Calculated properties

tetragonal Al<sub>3</sub>NiLa (space group I4mm)
functional: BLYP
calculated E<sub>gap</sub>: 0.00 eV

hexagonal Al<sub>2</sub>PtPdZr<sub>2</sub> (space group P-6m2)
functional: r2SCAN
V<sub>zz</sub> at the Pd nucleus: 8.45 ×10²¹ V/m²
electric field gradient asymmetry η at the palladium nucleus: 0.00
size of the Pd NMR quadrupolar coupling C<sub>Q</sub>: 135 MHz
highest-frequency Pd NQR line: 40.5 MHz